We ran DFT (r2SCAN) on SrIrZn$_2$ in R3m and found that its unit cell volume (hexagonal axes, Z = 3) is 265.1 Å³.
When Ru4NiRh3P4 in P-43m is calculated with DFT-PBEsol, the unit-cell volume is 162.1 Å³, the number of formula units Z is 1 and the volume per atom is 13.51 Å³.
When CdIn$_2$SnAsP$_3$ in Cm is calculated with DFT-PBEsol, the unit-cell volume is 414.9 Å³, the number of atoms in the cell is 16 and the volume per atom is 25.93 Å³.
When YSF in Pnma is calculated with hybrid DFT (HSE06), the unit cell volume is 231.1 Å³ and the number of atoms in the cell is 12.
When Cs in Im-3m is calculated with PBE+D4, the volume of the conventional unit cell is 223.1 Å³ and the number of atoms in the cell is 2.
When In$_4$Al$_2$P$_3$Sb$_3$ in P3m1 is calculated with HISS, the cell volume V (12 atoms) is 334.0 Å³.
When MgGaVS3Se in Cm is calculated with DFT-PBEsol, the unit cell volume (Z = 4) is 640.3 Å³ and the volume per atom is 22.87 Å³.
We ran DFT (LDA) on h-ScN in P6$_3$/mmc and found that its volume of the conventional unit cell is 51.34 Å³ and its number of formula units Z is 2.
We ran hybrid DFT (HSE06) on AgRhCuSi in F-43m and found that its volume of the unit cell is 216.8 Å³ and its number of formula units Z is 4.
We ran MS0 on YMnRuP2 in I-4m2 and found that its unit cell volume is 148.2 Å³ and its number of formula units Z is 2.
We ran r2SCAN+rVV10 on KSnON in P3m1 and found that its cell volume (Z = 1) is 67.36 Å³ and its volume per atom is 16.84 Å³.
We ran CAM-B3LYP on Ag$_2$BiSbF$_8$ in I4/mmm and found that its volume of the conventional unit cell is 362.1 Å³ and its number of atoms in the cell is 24.
When LaNi$_2$SbN in Cmcm is calculated with BEEF-vdW, the unit cell volume (Z = 4) is 335.9 Å³ and the volume per atom is 16.79 Å³.
We ran AM05 on B2 IrAl and found that its cell volume is 26.60 Å³ and its number of formula units Z is 1.
We ran DFT-PBEsol on Ga$_5$Sn$_3$ in P4/mmm and found that its unit cell volume (8 atoms) is 168.4 Å³.
We ran DFT (r2SCAN) on Ba$_2$NiReO$_6$ in Fm-3m and found that its cell volume V is 520.8 Å³ and its number of formula units Z is 4.
When Dy5Au2Sb in I4/mcm is calculated with DFT (r2SCAN), the unit cell volume is 836.8 Å³ and the number of atoms in the cell is 32.
When BaHfV$_2$O$_8$ in P-3m1 is calculated with PET-OMat-S (machine-learned potential), the unit cell volume (12 atoms) is 207.5 Å³ and the volume per atom is 17.29 Å³.
When Ni$_6$V$_2$O$_9$ in P-31m is calculated with PBE0, the cell volume (Z = 1) is 163.0 Å³ and the volume per atom is 9.590 Å³.
We ran r2SCAN+D3(BJ) on Bi$_2$Te$_2$S in C2/m and found that its cell volume V (10 atoms) is 318.1 Å³ and its volume per atom is 31.81 Å³.
We ran SevenNet-0 (machine-learned potential) on rock-salt HfC in Fm-3m and found that its volume of the conventional unit cell (8 atoms) is 100.6 Å³.
We ran SOGGA on NaCl and found that its volume of the unit cell (Z = 4) is 174.1 Å³ and its volume per atom is 21.76 Å³.
We ran TPSS on ZrTiO4 in P-4m2 and found that its cell volume is 63.69 Å³, its number of atoms in the cell is 6 and its volume per atom is 10.61 Å³.
When Lu$_2$RuO$_5$ in P2$_1$/c is calculated with DFT (r2SCAN), the unit-cell volume is 379.2 Å³ and the number of atoms in the cell is 32.